Task: estimate the HSE06 hybrid DFT result for orthorhombic F2 I1 K1 O2 [Pca21, No. 29].
Answer: ion-clamped dielectric constant 2.50, RI 1.58, birefringence magnitude 0.049, sub-gap reflectivity R 0.051 and electronic polarisability 8.33 Å³ per formula unit
Measurements on it find a refractive index of 1.554 (at 1064 nm, least principal value).

Q: What does DFT (PBEsol) give for tetragonal Ga1 Mg1 Pt2 [P4/mmm, No. 123] (remark: without LO-TO splitting)?
A: The highest optical phonon frequency at Γ is 304 cm^-1.